Calculated properties

compound	symmetry	case	functional	remark	result
MgCd4S5	R3m	Mg vacancy	r²SCAN+rVV10 with HSE06 band edges	further charges may be stable	FWHM at 300 K of the luminescence from electron capture by a centre of charge -1 0.43 eV
tricalcium tungstate	#148	La atom occupying a Ca lattice site (LaCa)	r²SCAN with HSE06 band edges	further charges may be stable	emission linewidth at 300 K for hole capture by the 0 charge state 0.67 eV
scheelite-type lanthanum arsenate	-	F atom occupying an O lattice site (FO)	r²SCAN with HSE06 band edges	-	emission linewidth at 300 K for hole capture by the -1 charge state 0.73 eV
Ti3O3N2	Cm	interstitial Ti	r²SCAN with HSE06 band edges	-	emission linewidth at 300 K for hole capture by the +3 charge state 0.48 eV
ZnTi(BO3)2	#14	O self-interstitial (O(i))	r²SCAN with HSE06 band edges	-	FWHM at 300 K of the luminescence from electron capture by a centre of charge -1 0.83 eV
Li8TaNb7O24	#146	Mn atom occupying a Li lattice site (MnLi), site 3a at 0 0 0.5	r²SCAN with HSE06 band edges	further charges may be stable	emission linewidth at 300 K for hole capture by the +2 charge state 0.71 eV
YTa3O9	#11	O vacancy defect (VO), site 2e at 0.1 0.25 0.98	r²SCAN with HSE06 band edges	further charges may be stable; By its imaginary polar vibration the perfect crystal would distort at 0 K, and these numbers are for the undistorted form	emission linewidth at 300 K for hole capture by the +1 charge state 0.60 eV
Mg3Nb2O8	#64	F atom occupying an O lattice site (FO), site 16g at 0.24 0.12 0.49	r²SCAN with HSE06 band edges	further charges may be stable	emission linewidth at 300 K for hole capture by the 0 charge state 0.76 eV
BaPr2Sc2O7	#136	Pr vacancy defect (VPr)	r²SCAN with HSE06 band edges	further charges may be stable	FWHM at 300 K of the luminescence from electron capture by a centre of charge -2 0.68 eV